Computed values

With r2SCAN with independent particles and HSE06's gap, at long wavelengths, we obtain for magnesium orthotellurate (space group R-3) (gap: HSE06, wavelength: 193, thickness: 500) a static refractive index in the independent-particle approximation of 1.75 and a static birefringence Δn (IPA) of 0.004.